Computed values

Nb2AuAl (I4/mmm) by r2SCAN meta-GGA => E above hull 0.0 meV atom⁻¹, cohesive energy Ec 5.33 eV per atom, DOS at EF 0.66 per eV per atom, Sommerfeld constant without mass enhancement 6.24 mJ/(mol K²), crystallographic density Dx 10.12 g/cc, ΔEf with SOC -0.383 eV per atom
Ag5AtF4 (C2/m) by r2SCAN meta-GGA => E above hull 18 meV atom⁻¹, DOS at EF 0.017 per eV per atom, Sommerfeld constant without mass enhancement 0.4 mJ/(mol K²), crystallographic density Dx 8.06 g/cc, ΔEf with SOC -0.940 eV per atom
Ti5VZn2 (I4/mmm) by r2SCAN meta-GGA => E above hull 45 meV atom⁻¹, cohesive energy Ec 3.97 eV per atom, DOS at EF 0.75 per eV per atom, Sommerfeld constant without mass enhancement 14.08 mJ/(mol K²), crystallographic density Dx 5.43 g/cc
Mg8Au (I4/mmm) by r2SCAN meta-GGA => E above hull 66 meV atom⁻¹, cohesive energy Ec 2.03 eV per atom, DOS at EF 0.36 per eV per atom, Sommerfeld constant without mass enhancement 7.65 mJ/(mol K²), crystallographic density Dx 3.46 g/cc, ΔEf with SOC -0.131 eV per atom
Ca2Pt3AgSi4 (P-4m2) by r2SCAN meta-GGA => E above hull 25 meV atom⁻¹, cohesive energy Ec 5.10 eV per atom, DOS at EF 0.38 per eV per atom, Sommerfeld constant without mass enhancement 9.0 mJ/(mol K²), crystallographic density Dx 8.29 g/cc, ΔEf with SOC -0.824 eV per atom
La3Sn2 (P4/mbm) by r2SCAN meta-GGA => E above hull 42 meV atom⁻¹, cohesive energy Ec 4.50 eV per atom, DOS at EF 0.45 per eV per atom, Sommerfeld constant without mass enhancement 5.30 mJ/(mol K²), crystallographic density Dx 6.44 g/cc, ΔEf with SOC -0.840 eV per atom
Ba2Pt2Sb (C2/c) by r²SCAN+rVV10 => E above hull 87 meV atom⁻¹, cohesive energy Ec 4.85 eV per atom, DOS at EF 0.62 per eV per atom, Sommerfeld constant without mass enhancement 7.35 mJ/(mol K²), crystallographic density Dx 9.73 g/cc, ΔEf with SOC -0.915 eV per atom
NbPd6In (P4/mmm) by r2SCAN meta-GGA => E above hull 0.0 meV atom⁻¹, cohesive energy Ec 4.68 eV per atom, DOS at EF 0.16 per eV per atom, Sommerfeld constant without mass enhancement 3.04 mJ/(mol K²), crystallographic density Dx 11.26 g/cc
Ba3Zn11 (Immm) by r2SCAN meta-GGA => E above hull 62 meV atom⁻¹, cohesive energy Ec 1.78 eV per atom, DOS at EF 0.49 per eV per atom, Sommerfeld constant without mass enhancement 16.2 mJ/(mol K²), crystallographic density Dx 5.95 g/cc
LaPdAuSi2 (I-4m2) by r2SCAN meta-GGA => E above hull 0.0 meV atom⁻¹, cohesive energy Ec 4.99 eV per atom, DOS at EF 0.36 per eV per atom, Sommerfeld constant without mass enhancement 4.20 mJ/(mol K²), crystallographic density Dx 8.76 g/cc, ΔEf with SOC -0.849 eV per atom
NiIr2 (Cmcm) by r2SCAN meta-GGA => E above hull 71 meV atom⁻¹, cohesive energy Ec 6.24 eV per atom, DOS at EF 1.14 per eV per atom, Sommerfeld constant without mass enhancement 8.04 mJ/(mol K²), crystallographic density Dx 18.74 g/cc, ΔEf with SOC 0.043 eV per atom
Ag7Se2S2 (Cm) by r2SCAN meta-GGA => E above hull 31 meV atom⁻¹, cohesive energy Ec 2.92 eV per atom, DOS at EF 0.39 per eV per atom, Sommerfeld constant without mass enhancement 10.1 mJ/(mol K²), crystallographic density Dx 6.97 g/cc
Ag2InBr8 (C2/m) by r²SCAN+rVV10 => E above hull 112 meV atom⁻¹, cohesive energy Ec 2.32 eV per atom, DOS at EF 0.77 per eV per atom, Sommerfeld constant without mass enhancement 19.9 mJ/(mol K²), crystallographic density Dx 4.64 g/cc
FeCo2Ni (P4/mmm) by r2SCAN meta-GGA => E above hull 66 meV atom⁻¹, cohesive energy Ec 4.75 eV per atom, DOS at EF 0.71 per eV per atom, Sommerfeld constant without mass enhancement 6.72 mJ/(mol K²), crystallographic density Dx 8.81 g/cc
Y6Pd5Pt (Cmmm) by r2SCAN meta-GGA => E above hull 39 meV atom⁻¹, cohesive energy Ec 5.20 eV per atom, DOS at EF 0.58 per eV per atom, Sommerfeld constant without mass enhancement 16.4 mJ/(mol K²), crystallographic density Dx 8.17 g/cc, ΔEf with SOC -0.954 eV per atom
Ni5Zn (P-62m) by r2SCAN meta-GGA => E above hull 52 meV atom⁻¹, cohesive energy Ec 4.16 eV per atom, DOS at EF 1.34 per eV per atom, Sommerfeld constant without mass enhancement 18.96 mJ/(mol K²), crystallographic density Dx 9.15 g/cc
La2Rh2Zn (Immm) by r2SCAN meta-GGA => E above hull 30 meV atom⁻¹, cohesive energy Ec 4.76 eV per atom, DOS at EF 0.75 per eV per atom, Sommerfeld constant without mass enhancement 8.85 mJ/(mol K²), crystallographic density Dx 8.32 g/cc
LaFeSn2 (P-1) by r2SCAN meta-GGA => E above hull 134 meV atom⁻¹, cohesive energy Ec 4.19 eV per atom, DOS at EF 0.38 per eV per atom, Sommerfeld constant without mass enhancement 3.56 mJ/(mol K²), crystallographic density Dx 7.17 g/cc, ΔEf with SOC -0.412 eV per atom
NiAuAl4 (P4/mmm) by r2SCAN meta-GGA => E above hull 34 meV atom⁻¹, cohesive energy Ec 4.22 eV per atom, DOS at EF 0.34 per eV per atom, Sommerfeld constant without mass enhancement 4.86 mJ/(mol K²), crystallographic density Dx 6.09 g/cc, ΔEf with SOC -0.498 eV per atom
FeTi3S6 (P-31c) by r2SCAN meta-GGA => E above hull 52 meV atom⁻¹, cohesive energy Ec 4.99 eV per atom, DOS at EF 0.12 per eV per atom, Sommerfeld constant without mass enhancement 2.8 mJ/(mol K²), crystallographic density Dx 3.61 g/cc [expt.: Fe0.3333TiS2 (alloy): Sommerfeld coefficient 30 mJ/(mol K²)]
NdPtAl (Pnma) by r2SCAN meta-GGA (remark: 4f levels left out) => E above hull 0.0 meV atom⁻¹, DOS at EF 0.59 per eV per atom, Sommerfeld constant without mass enhancement 4.20 mJ/(mol K²), crystallographic density Dx 9.69 g/cc, ΔEf with SOC -1.131 eV per atom
Mn6Ru6Ga3Ge (R-3m) by r2SCAN meta-GGA => E above hull 0.0 meV atom⁻¹, cohesive energy Ec 4.68 eV per atom, DOS at EF 0.50 per eV per atom, Sommerfeld constant without mass enhancement 19.0 mJ/(mol K²), crystallographic density Dx 9.42 g/cc
Au14SnAs (Amm2) by r2SCAN meta-GGA => E above hull 84 meV atom⁻¹, cohesive energy Ec 3.32 eV per atom, DOS at EF 0.27 per eV per atom, Sommerfeld constant without mass enhancement 10.2 mJ/(mol K²), crystallographic density Dx 17.03 g/cc, ΔEf with SOC 0.068 eV per atom
Sr3YMg4 (P4/mmm) by r2SCAN meta-GGA => E above hull 41 meV atom⁻¹, cohesive energy Ec 2.09 eV per atom, DOS at EF 0.83 per eV per atom, Sommerfeld constant without mass enhancement 15.60 mJ/(mol K²), crystallographic density Dx 2.72 g/cc